crystal & symmetry & measured & method & remark & result \\
\hline
amorphous Zr72Al28 oxide & - & - & r2SCAN+rVV10 & a learned potential made the glass & dens. 4.970 g/cm³; modulus of elasticity 134.678 GPa; mean cation coordination number 5.944; average bond length d$_{avg}$ 2.061 Å; ΔE$_{f}$ -3.536 eV per atom \\
TlDy$_{3}$Te$_{2}$ & Immm, no. 71 & - & r²SCAN & - & crystallographic density D$_{x}$ 8.94 g/cm³; formation energy with respect to competing phases -7 meV per atom; density of states at the Fermi energy 0.24 per eV per atom \\
MgZn$_{3}$O$_{4}$ & P$\bar{4}$3m, no. 215 & - & r²SCAN & - & crystallographic density D$_{x}$ 5.00 g/cm³; formation energy with respect to competing phases 37 meV per atom; cohesive energy E$_{c}$ 4.10 eV per atom \\
Ag2CuSbO4 & Cmmm & - & r2SCAN+rVV10 & - & crystallographic density D$_{x}$ 6.85 g/cm³; formation energy with respect to competing phases 172 meV per atom; cohesive energy E$_{c}$ 3.86 eV per atom; density of states at the Fermi energy 0.13 per eV per atom \\
NiAgSn6 & P3 & - & r²SCAN & - & crystallographic density D$_{x}$ 7.521 g/cm³; mean nearest-neighbour distance 2.609 Å; cell length a 6.433 Å; c-axis lattice parameter 16.24 Å \\
Tl$_{23}$Cu$_{8}$TcBr$_{48}$ & P$\bar{1}$, no. 2 & - & r2SCAN+U+rVV10 & - & crystallographic density D$_{x}$ 6.47 g/cm³; formation energy with respect to competing phases 22 meV per atom; density of states at the Fermi energy 0.06 per eV per atom \\
FeCo & Pnma, no. 62 & FeCo (wairauite, Pm-3m): density = 8.23 g/cm³ (calculated from X-ray cell) & GGA-PBEsol & - & crystallographic density D$_{x}$ 8.727 g/cm³; mean nearest-neighbour distance 2.352 Å; cell length a 4.482 Å; length of lattice vector b 4.067 Å; c-axis lattice parameter 4.793 Å; mean distance between the iron site and the 11 closest atoms 2.491 Å \\
Nd3SnN & Pm-3m & a = 4.947 Å (cubic antiperovskite) & GGA-PBEsol & - & crystallographic density D$_{x}$ 8.148 g/cm³; mean nearest-neighbour distance 2.635 Å; cell length a 4.866 Å; mean distance between the tin site and the 12 closest atoms 3.441 Å \\
Sc$_{2}$TiPt$_{3}$ & P4/mmm, no. 123 & - & r2SCAN+rVV10 & - & crystallographic density D$_{x}$ 11.79 g/cm³; formation energy with respect to competing phases 73 meV per atom; cohesive energy E$_{c}$ 6.42 eV per atom; density of states at the Fermi energy 0.71 per eV per atom \\
ScZr$_{2}$Co & Pnma, no. 62 & - & r²SCAN & - & crystallographic density D$_{x}$ 5.88 g/cm³; formation energy with respect to competing phases 64 meV per atom; cohesive energy E$_{c}$ 5.15 eV per atom; density of states at the Fermi energy 0.88 per eV per atom \\
rutile-type zirconium dioxide & - & ZrO2 (phase not stated): density = 5.7 g/cm³ (298 K) & HSE & - & crystallographic density D$_{x}$ 5.349 g/cm³; mean nearest-neighbour distance 2.099 Å; cell length a 4.854 Å; c-axis lattice parameter 3.246 Å; average distance from Zr to its 6 nearest neighbors 2.100 Å \\
CrSiTeO$_{7}$ & P2$_{1}$, no. 4 & - & r2SCAN+rVV10 & - & crystallographic density D$_{x}$ 4.44 g/cm³; formation energy with respect to competing phases 105 meV per atom; cohesive energy E$_{c}$ 5.00 eV per atom \\
CaB2O4 & P21/c & CaB2O4 (calciborite, Pccn): density = 2.88 g/cm³ & r2SCAN+U & - & crystallographic density D$_{x}$ 3.33 g/cm³; formation energy with respect to competing phases 28 meV per atom \\
Ce$_{4}$GeTe$_{3}$ & I4/mmm, no. 139 & - & r2SCAN+rVV10 & - & crystallographic density D$_{x}$ 6.58 g/cm³; formation energy with respect to competing phases 23 meV per atom; cohesive energy E$_{c}$ 5.15 eV per atom; density of states at the Fermi energy 0.58 per eV per atom \\
In$_{3}$PTe$_{3}$ & Pmn2$_{1}$, no. 31 & - & r²SCAN & - & crystallographic density D$_{x}$ 5.37 g/cm³; formation energy with respect to competing phases 19 meV per atom; cohesive energy E$_{c}$ 2.90 eV per atom \\
amorphous Fe72Zr13P9Co6 & - & - & r²SCAN & a learned potential made the glass & dens. 7.297 g/cm³; ΔE$_{f}$ -0.093 eV per atom \\
Ag$_{2}$HgSnS$_{3}$Se & Pc, no. 7 & - & GGA-PBEsol & - & crystallographic density D$_{x}$ 5.888 g/cm³; mean nearest-neighbour distance 2.452 Å; cell length a 7.204 Å; length of lattice vector b 8.226 Å; c-axis lattice parameter 8.225 Å; cell angle beta (conventional cell) 124.7 deg \\
Mg$_{2}$ScAg & F$\bar{4}$3m, no. 216 & - & r²SCAN & - & crystallographic density D$_{x}$ 4.168 g/cm³; mean nearest-neighbour distance 2.965 Å; cell length a 6.847 Å; mean distance between the silver site and the 8 closest atoms 2.965 Å \\
LaFeSnO$_{5}$ & P2$_{1}$2$_{1}$2$_{1}$, no. 19 & - & r2SCAN+U+rVV10 & - & crystallographic density D$_{x}$ 6.25 g/cm³; formation energy with respect to competing phases 45 meV per atom \\
KCu$_{2}$S$_{3}$ & Cmcm, no. 63 & - & r²SCAN & - & crystallographic density D$_{x}$ 3.48 g/cm³; formation energy with respect to competing phases 29 meV per atom; cohesive energy E$_{c}$ 3.48 eV per atom; density of states at the Fermi energy 0.35 per eV per atom \\
Ca$_{2}$Pd$_{3}$Au & R$\bar{3}$m, no. 166 & - & r²SCAN & - & crystallographic density D$_{x}$ 8.53 g/cm³; formation energy with respect to competing phases -14 meV per atom; cohesive energy E$_{c}$ 4.06 eV per atom; density of states at the Fermi energy 0.39 per eV per atom \\
ScMnNiPt & F$\bar{4}$3m, no. 216 & - & r²SCAN & - & crystallographic density D$_{x}$ 9.578 g/cm³; mean nearest-neighbour distance 2.710 Å; cell length a 6.260 Å; mean distance between the nickel site and the 8 closest atoms 2.710 Å \\
strontium zirconium selenide & Pnma, no. 62 & - & r2SCAN+rVV10 & - & crystallographic density D$_{x}$ 5.36 g/cm³; formation energy with respect to competing phases 0 meV per atom; cohesive energy E$_{c}$ 5.10 eV per atom \\
amorphous Ge$_{0.14}$As$_{0.16}$Se$_{0.7}$ & - & - & r2SCAN+rVV10 & a learned potential made the glass & mass density ρ$_{m}$ 4.28 g/cm³ \\
Hf$_{3}$CP & Cmcm, no. 63 & - & r²SCAN & - & crystallographic density D$_{x}$ 12.11 g/cm³; mean nearest-neighbour distance 2.339 Å; cell length a 3.411 Å; length of lattice vector b 10.89 Å; c-axis lattice parameter 8.543 Å; average distance from Hf to its 2 nearest neighbors 2.278 Å \\
amorphous Hf$_{0.7}$Al$_{0.16}$Si$_{0.08}$Ba$_{0.06}$O$_{1.86}$ & - & - & r2SCAN+rVV10 & a learned potential made the glass & dens. 7.867 g/cm³; modulus of elasticity 133.382 GPa; mean cation coordination number 6.085; average bond length d$_{avg}$ 2.112 Å; ΔE$_{f}$ -3.581 eV per atom \\
NaTaN2 & R-3m & - & r²SCAN & - & crystallographic density D$_{x}$ 8.10 g/cm³; formation energy with respect to competing phases -166 meV per atom; cohesive energy E$_{c}$ 5.77 eV per atom \\
Sn2SiGe5 & Cm & - & r²SCAN & - & crystallographic density D$_{x}$ 5.176 g/cm³; mean nearest-neighbour distance 2.483 Å; cell length a 13.73 Å; length of lattice vector b 4.141 Å; c-axis lattice parameter 7.203 Å; cell angle beta (conventional cell) 99.89 deg \\
Pt$_{4}$SeS$_{3}$ & I$\bar{4}$2m, no. 121 & - & r²SCAN & - & crystallographic density D$_{x}$ 10.23 g/cm³; mean nearest-neighbour distance 2.335 Å; cell length a 5.003 Å; c-axis lattice parameter 12.40 Å; average distance from S to its 4 nearest neighbors 2.336 Å; average distance from Se to its 4 nearest neighbors 2.398 Å \\
KCuSe & P6$_{3}$/mmc, no. 194 & - & r2SCAN+rVV10 & - & crystallographic density D$_{x}$ 4.27 g/cm³; formation energy with respect to competing phases 11 meV per atom; cohesive energy E$_{c}$ 3.39 eV per atom \\
NaGaAsH & P3m1 & - & r²SCAN & - & crystallographic density D$_{x}$ 3.798 g/cm³; mean nearest-neighbour distance 2.041 Å; cell length a 3.949 Å; c-axis lattice parameter 5.460 Å; mean distance between the sodium site and the 3 closest atoms 2.437 Å \\
CaCo$_{2}$Si$_{2}$ & I4/mmm, no. 139 & - & r²SCAN & - & crystallographic density D$_{x}$ 4.83 g/cm³; formation energy with respect to competing phases -49 meV per atom; cohesive energy E$_{c}$ 4.71 eV per atom; density of states at the Fermi energy 0.32 per eV per atom \\